Simulation summary

DFT-PBE run on CdBa4O5 (space group I4/mmm) finished: mean electron effective mass = 0.49 electron masses
r²SCAN+rVV10 run on TaNaO3 (space group R3c) finished: mean electron effective mass = 0.65 electron masses
DFT-PBEsol run on antifluorite Rb2Se, under 2 GPa finished: mean electron effective mass = 0.31 electron masses
DFT-PBE run on half-Heusler ZrNiGe (space group F-43m) finished: mean electron effective mass = 0.68 electron masses
DFT-PBEsol run on CdTe, -1.5% (110) biaxial strain, out-of-plane dimension fixed finished: mean electron effective mass = 0.06 electron masses [expt.: unstrained CdTe (zincblende, F-43m): electron mass 0.11 m_e (300 K)]
PBEsol+D3(BJ) run on wurtzite AlSb (space group P6_3mc) (remark: doubtful) finished: mean electron effective mass = 0.15 electron masses [expt.: AlSb (zincblende, F-43m): electron mass 0.39 m_e]
DFT-PBEsol run on Mg2HgS3 (space group P3m1) finished: mean electron effective mass = 0.15 electron masses
DFT (LDA) run on Cd4MgS4Se (space group I-4m2) finished: mean electron effective mass = 0.13 electron masses
r²SCAN+rVV10 run on TlOBr (space group R-3m) finished: mean electron effective mass = 0.16 electron masses
BLYP run on zinc-blende SiGe (space group F-43m) finished: mean electron effective mass = 0.14 electron masses
DFT (LDA) run on wurtzite BN, under 10 GPa finished: mean electron effective mass = 0.41 electron masses
PBEsol+D3 run on LiISe3 (space group P63) (remark: doubtful) finished: mean electron effective mass = 0.59 electron masses
DFT-PBE run on Sn2GeSiO8 (space group I-4) finished: mean electron effective mass = 0.19 electron masses
WC run on cadmoselite (CdSe), under 3 GPa finished: mean electron effective mass = 0.06 electron masses [expt.: CdSe (P63mc) at ambient pressure: electron mass 0.13 m_e (mean value)]
DFT-PBEsol run on rocksalt CaTe (space group Fm-3m), under 1 GPa finished: mean electron effective mass = 0.32 electron masses
DFT-r2SCAN run on SnGeSi2O8 (space group P1), under uniaxial strain of -0.75% in the [001] direction finished: mean electron effective mass = 0.69 electron masses
DFT-PBE run on HfNF (space group P-1) finished: mean electron effective mass = 1.07 electron masses
DFT-PBE run on In2AlN3 (space group I-4m2) finished: mean electron effective mass = 0.09 electron masses
AM05 run on AlCoO3 (space group R-3), under 9 GPa finished: mean electron effective mass = 1.69 electron masses
DFT-r2SCAN run on SrBaS2 (space group R-3m) finished: mean electron effective mass = 0.44 electron masses
DFT-PBEsol run on Cu4Br3Cl (space group P-43m) finished: mean electron effective mass = 0.14 electron masses
PBE+D3 run on hexagonal Na3P (space group P6_3/mmc) finished: mean electron effective mass = 0.09 electron masses
WC run on InCl (space group Fm-3m) finished: mean electron effective mass = 0.25 electron masses
PBE+D3(BJ) run on Ga4In4SSe7 (space group P3m1), under biaxial strain of -0.75% in the (0001) plane finished: mean electron effective mass = 0.11 electron masses